First-principles data

Crystal & Symmetry & System & Method & Remark & Result \\
\hline
Al2Ga2NAs3 & Cm & - & HSE & - & calculated band gap 0.26 eV \\
V$_{2}$Ru$_{2}$Ge & R$\bar{3}$m & - & r²SCAN & - & vanadium 3d density of states at the Fermi energy per eV per vanadium atom 0.64; ruthenium 4d density of states at the Fermi energy per eV per ruthenium atom 0.41; germanium 4s density of states at the Fermi energy per eV per germanium atom 0.011; germanium 4p density of states at the Fermi energy per eV per germanium atom 0.033 \\
Tm$_{2}$NiAs$_{2}$ & P6$_{3}$/mmc & electron carriers & HSE & - & S at carrier concentration 1e+18 cm⁻³ and T = 900 K -27 μV K⁻¹; S at carrier concentration 1e+19 cm⁻³ and T = 900 K -27 μV K⁻¹; S at carrier concentration 1e+20 cm⁻³ and T = 900 K -29 μV K⁻¹; S at carrier concentration 1e+21 cm⁻³ and T = 900 K -40 μV K⁻¹ \\
Ce2(CN2)NCl & Cmmm & at 600 K & r²SCAN & - & isochoric heat capacity per unit volume 2.12 MJ/(m³ K) \\
Mg$_{2}$Pd$_{5}$InSi$_{2}$ & P4/mbm & - & r²SCAN & - & palladium 4d density of states at the Fermi energy per eV per palladium atom 0.20; indium 5s density of states at the Fermi energy per eV per indium atom 0.054; indium 5p density of states at the Fermi energy per eV per indium atom 0.30; silicon 3p density of states at the Fermi energy per eV per silicon atom 0.47 \\
T′-Pr$_{2}$CuO$_{4}$ & I4/mmm & - & r²SCAN+U & 4f levels left out & E_above_hull 0.0 meV/atom; calculated density 6.91 g/cc; total magnetic moment without the 4f contribution 0.00 μB per formula unit \\
Ni2SbPO8 & Imm2 & - & r²SCAN+rVV10 & - & magnetization M 0.17 μ_B/atom \\
MgNi$_{4}$O$_{8}$ & R$\bar{3}$m & calculated at 600 K & r²SCAN+U & - & a-axis lattice thermal conductivity 19 W/m-K; κ$_{lat}$ (b axis) 19 W/m-K; κ$_{L}$,c 4.2 W/m-K \\
BaMg$_{2}$AgGe & I4mm & - & HSE & - & near-Fermi-level density of states (DOS, window half-width ≈ 0.4 eV) 0.366 states/eV per atom \\
Ca2Ge7O16 & P-4b2 & Ca vacancy & r²SCAN with HSE06 band edges & further charges may be stable & unpaired-spin count for q = +3 1; unpaired-spin count for q = +2 0.00; unpaired-spin count for q = +1 1; unpaired-spin count for q = 0 0.00; unpaired-spin count for q = -1 1; unpaired-spin count for q = -2 0.00 \\
GeSi$_{5}$ & C2/m & - & GFN1-xTB (tight binding) & - & lowest q = 0 optical phonon frequency ν$_{opt}$ (minus sign if imaginary) 73.16 cm-1 \\
Ca$_{4}$MgGa & C2/c & - & r²SCAN & - & unscreened Drude plasma energy 2.89 eV; minimum unscreened plasma energy over polarizations 2.04 eV; lowest plasmon energy 9.73 eV; plasmonic quality factor −ε$_{1}$/ε$_{2}$ at 633 nm 1.3; solar absorptance α$_{s}$ (opaque) 30 %; T$_{vis}$ of a 10 nm film 53 % \\